At the r2SCAN+SOC level, Mg<sub>3</sub>SnTe<sub>4</sub> (I-42m) shows a hole-band spin splitting of 32 meV and a conduction-band spin splitting of 0.00 meV. According to DFT-r2SCAN, Sr2CeTa2N6 (I4/mmm) has an average net Bader charge per Sr atom of 1.51 e, an average net Bader charge per Ce atom of 2.11 e, an average net Bader charge per Ta atom of 2.45 e and an average net Bader charge per N atom of -1.67 e. At the HSE06+SOC level, free carriers (electrons) in delafossite AgGaO<sub>2</sub> (R-3m) shows a max. power factor/τ (T = 300 K) of 2.7 ×10¹⁰ W/(m K² s), a max. power factor/τ (T = 600 K) of 7.5 ×10¹⁰ W/(m K² s) and a max. power factor/τ (T = 900 K) of 14 ×10¹⁰ W/(m K² s). According to DFT-r2SCAN, Tl2Ca2PuO6 (C2/m) has an electron DOS effective mass of 1.7 m0, a N<sub>c</sub> at 300 K of 5.7e+19 cm⁻³, an energy separation to the next conduction band of the same spin of 0.15 eV, an opposite-spin CB edge relative to the overall CB minimum of 0.68 eV, a hole effective mass of 4.8 m0 and a valence-band density-of-states effective mass of 2.6 m0. At the DFT-PBEsol level, Cd<sub>4</sub>Hg<sub>3</sub>S<sub>6</sub>Se (R3m) shows a minimum optical phonon frequency ω<sub>min</sub> at the Γ point (imaginary modes negative) of 16.39 cm-1. At the DFT-r2SCAN level, the (100) facet of Sc<sub>2</sub>CoAl<sub>8</sub> (P4/mmm) (spin-paired calculation) shows a surface energy γ of 1.64 J/m². At the DFT-r2SCAN level, Sc<sub>2</sub>C (P-31m) shows a (ρλ)_max (worst transport axis) of 30.7 ×10⁻¹⁶ Ω m² and a transport spin polarisation of 10 %. According to DFT-PBEsol, Fe2Pd4CuAg (P4/mmm) (2 + 2 superlattice) has a magnetic moment of 0.88 μB per atom. According to DFT-r2SCAN, LaZn<sub>5</sub>Al<sub>7</sub> (Imm2) has a ⟨V<sub>Bader</sub>⟩(La) of 22.3 Å³, a ⟨V<sub>Bader</sub>⟩(Zn) of 17.3 Å³ and a ⟨V<sub>Bader</sub>⟩(Al) of 15.7 Å³. At the DFT (LDA) level, the (110) surface of VNi2Ga (P4/mmm) (3.7 Å film) (remark: doubtful: it includes the strain energy of another functional's geometry) shows a surface energy γ of 2.36 J/m². At the MACE-MPA-0+D3(BJ) (machine-learned potential) level, the (001) facet of KLiCu<sub>2</sub>Cl<sub>4</sub> (I222) (12.0 Å thick) shows a surface energy γ of 0.23 J/m². At the r2SCAN shifted to the HSE06 gap+SOC level, IrF3 (Fd-3m) shows a zero-frequency electronic refractive index of 1.72, an electronic dielectric constant of 2.95, a refractive index n (λ = 589 nm) of 1.77, an Abbe no. of 17, an energy at which direct absorption first reaches 1 per micrometre of 3.37 eV and a theoretical absorption onset relative to the band gap of 0.21 eV. According to r2SCAN+rVV10 with HSE06 band edges, an orthorhombic Cr<sub>3</sub>C(010) contact to trigonal Se(10-10) (remark: this method failed a lab check: a barrier's change between two metals on one substrate) has an electron injection barrier of 1.07 eV and a hole injection barrier of 0.50 eV. According to r2SCAN+rVV10, cubic Ag(100) grown on cubic Ca<sub>3</sub>PN(100), fit 2 has a d<sub>min</sub> (film–substrate) of 2.55 Å and an interface dipole of 1.15 eV. At the DFT-r2SCAN level, TiNbNi (Fddd) shows a site-projected magnetic moment of Ti of 0.22 Bohr magnetons, a site-projected magnetic moment of Nb of -0.07 Bohr magnetons and a site-projected magnetic moment of Ni of -0.04 Bohr magnetons. At the r2SCAN with HSE06 band edges level, the point defect O<sub>Se</sub> in OsSbSe (P2<sub>1</sub>/c) (in the growth limit that most favours this defect) (remark: further charges may be stable) shows a midgap formation energy of 2.70 eV. According to r2SCAN+SOC, Ta<sub>2</sub>FeRu (Fm-3m) has an orbital contribution to the Ta magnetic moment with spins oriented along the a axis of 0.006 Bohr magnetons, an orbital contribution to the Fe magnetic moment with spins oriented along the a axis of 0.061 Bohr magnetons and an orbital contribution to the Ru magnetic moment with spins oriented along the a axis of 0.009 Bohr magnetons. According to r2SCAN+rVV10, Gd(OH)<sub>2</sub>Cl (Pnma) has a magnetic moment of 0.58 μB per atom. According to r2SCAN+SOC, free carriers (electrons) in YbMg<sub>2</sub>Sb<sub>2</sub> (P-3m1) (remark: The undoped crystal's own electrons and holes change the coefficient by 10 μV/K or more up to 10²⁰ per cm³ at 300 K, up to 10²⁰ at 600 K and up to 10²¹ at 900 K, and the second set's often at heavier doping and lower temperature too. Those values hang on the overlap, and on giving electrons and holes the same relaxation time. r2SCAN can close a real gap. HSE06 gives these bands a gap of 0.65 eV) has a Seebeck coefficient (1e+18 cm⁻³ doping, 300 K) of -62 μV/K, a Seebeck coefficient (1e+19 cm⁻³ doping, 300 K) of -62 μV/K, a Seebeck coefficient (1e+20 cm⁻³ doping, 300 K) of -60 μV/K and a Seebeck coefficient (1e+21 cm⁻³ doping, 300 K) of -34 μV/K. According to r2SCAN+rVV10, C<sub>20</sub>H<sub>18</sub>I<sub>4</sub>N<sub>4</sub>O<sub>2</sub> (P-1) has a K/μ of 2.14, a longitudinal speed of sound of 3.52 km s⁻¹, a transverse wave speed c<sub>T</sub> of 1.89 km s⁻¹, a Debye velocity of 2.11 km s⁻¹, a T<sub>D</sub> of 268 K and a lower limit of lattice thermal conductivity of 0.74 W m⁻¹ K⁻¹. At the SevenNet-l3i5 (machine-learned potential) level, LaPdBi<sub>2</sub> (P4/nmm) shows a minimum optical phonon frequency ω<sub>min</sub> at the Γ point (imaginary modes negative) of 25.40 cm-1. At the r2SCAN+rVV10 level, TlYIn<sub>2</sub>I<sub>6</sub> (R3) shows an energy above the ground-state hull of 64 meV/atom, an E<sub>coh</sub> of 3.02 eV atom⁻¹, a D<sub>calc</sub> of 4.82 g/cc and a formation energy per atom including spin-orbit coupling of -0.913 eV atom⁻¹. According to r2SCAN+rVV10, Cs<sub>3</sub>InCl<sub>4</sub> (Cmcm) has an energy above the ground-state hull of 34 meV/atom, an E<sub>coh</sub> of 3.28 eV atom⁻¹ and a D<sub>calc</sub> of 4.05 g/cc. According to r2SCAN+SOC, holes in ZnIn<sub>2</sub>SnAs<sub>4</sub> (I-42m) (remark: The undoped crystal's own electrons and holes change the coefficient by 10 μV/K or more up to 10¹⁸ per cm³ at 300 K, up to 10¹⁹ at 600 K and up to 10¹⁹ at 900 K, and the second set's often at heavier doping and lower temperature too. Those values, of which some even have their sign reversed, hang on the gap, and on giving electrons and holes the same relaxation time. r2SCAN usually makes a gap too narrow. HSE06 gives these bands a gap of 0.49 eV) has a Seebeck coefficient (1e+18 cm⁻³ doping, 900 K) of -67 μV/K, a Seebeck coefficient (1e+19 cm⁻³ doping, 900 K) of 161 μV/K, a Seebeck coefficient (1e+20 cm⁻³ doping, 900 K) of 242 μV/K and a Seebeck coefficient (1e+21 cm⁻³ doping, 900 K) of 106 μV/K.